DFT (LDA) predicts that WS2 (#136) has a conventional cell volume of 106.4 Å³ and a number of formula units Z of 2.
DFT-PBEsol predicts that MgAuCu2 (#139) has a volume of the conventional unit cell (8 atoms) of 113.3 Å³.
MACE-MPA-0 (machine-learned potential) predicts that MoSi2-type Au2Al has a unit cell volume of 101.6 Å³ and a number of formula units Z of 2.
DFT-PBEsol gives Fe4Ni5Ge3 (#119) a unit cell volume (Z = 2) of 271.0 Å³.
DFT-r2SCAN gives NbOF3 (I4) a unit cell volume of 562.8 Å³ and a number of formula units Z of 8.
DFT-PBEsol gives Ta3CuPd (Fmm2) (remark: doubtful: it relaxed to a cell whose proportions differ from the given one's by over 8%) a volume of the conventional unit cell of 315.9 Å³ and a number of formula units Z of 4.
DFT-r2SCAN gives Au (#225) a volume of the unit cell of 70.15 Å³, a number of atoms in the cell of 4 and a volume per atom of 17.54 Å³.
DFT-PBEsol gives CdCu3O4 (Cm) a cell volume (Z = 4) of 385.5 Å³.
SevenNet-0 (machine-learned potential) gives Sc4Pd4SnPb (P4/m) a unit cell volume (10 atoms) of 197.5 Å³ and a volume per atom of 19.75 Å³.
DFT-HSE06 predicts that BaCu3S3 (Cmcm) has a volume of the unit cell (28 atoms) of 553.8 Å³.
DFT-r2SCAN gives NiSn (#194) a cell volume (4 atoms) of 67.99 Å³.
r2SCAN+rVV10 gives Na2TlHoI6 (#146) a volume of the unit cell (hexagonal axes) of 1196 Å³ and a number of atoms in the cell of 30.
DFT-PBE predicts that NdTl (#123) has a cell volume V of 59.48 Å³ and a number of formula units Z of 1.
DFT-PBE gives Ge3As4 (#176) a unit-cell volume of 390.5 Å³, a number of atoms in the cell of 14 and a volume per atom of 27.90 Å³.
r2SCAN+rVV10 gives MgCd2ZnO4 (Amm2) a volume of the unit cell (16 atoms) of 230.4 Å³ and a volume per atom of 14.40 Å³.
r2SCAN+U gives ScPuF6 (#225) a conventional cell volume (32 atoms) of 642.9 Å³.